Computed values

Calculations on Hf2ZrNbN4 in P-6m2 with GGA-PBEsol yield a cell volume (8 atoms) of 89.96 Å³.
Calculations on S in I4/mmm with r2SCAN+rVV10 yield a cell volume (4 atoms) of 87.98 Å³.
Calculations on ScMnRu2C in P4/mmm with r²SCAN yield a cell volume (5 atoms) of 65.85 Å³.
With PET-OMat-S (machine-learned potential), we obtain for InMnRh2 in P4/mmm a cell volume of 62.03 Å³ and a number of formula units Z of 1.
Calculations on Nb2MoNi in P4/mmm with PET-OMat-S (machine-learned potential) yield a cell volume of 63.36 Å³ and a number of atoms in the cell of 4.
Calculations on FeCo2Ni2 in R-3m with r²SCAN yield a cell volume (hexagonal axes) of 162.6 Å³ and a number of formula units Z of 3.
With r2SCAN+rVV10, we obtain for Cs2AgTaTe4 in Fddd a cell volume of 2573 Å³ and a number of formula units Z of 8.
Calculations on herzenbergite (tin monosulfide) with PET-OMATPES (a learned potential that was trained on r2SCAN), at its own relaxed structure and not DFT's yield a cell volume (8 atoms) of 204.5 Å³ and a volume per atom of 25.56 Å³.